Simulation summary

Compound & Case & Theory & Mean width of the phonons, as a share of their frequency, at 300 K by the Boltzmann equation in HSE06 [%] & Share of the lattice thermal conductivity that is tunnelling between modes at 300 K by the Boltzmann equation in HSE06 [%] \\
\hline
ziesite (copper(II) pyrovanadate) & temperature: 300 & Boltzmann equation in the hybrid HSE06 & 3.96 & 26.89 \\